Calculated properties

Within DFT (r2SCAN), strontium calcium gold silicide (SrCaAu<sub>2</sub>Si<sub>2</sub>) (P-6m2) is found to have a unit-cell volume of 138.7 Å³ and a number of atoms in the cell of 6.
beta-zirconium (Im-3m) was studied in DFT (PBE), where its unit-cell volume equals 45.74 Å³ and its number of atoms in the cell equals 2.
intermetallic LuPd<sub>2</sub>Au (I-4m2) was studied in DFT (PBEsol), where its unit-cell volume (Z = 2) equals 135.4 Å³.
RbInMo<sub>2</sub>O<sub>8</sub> (rubidium indium molybdate) (R-3) was studied in DFT (r2SCAN), where its unit-cell volume (hexagonal axes) equals 603.0 Å³ and its number of atoms in the cell equals 36.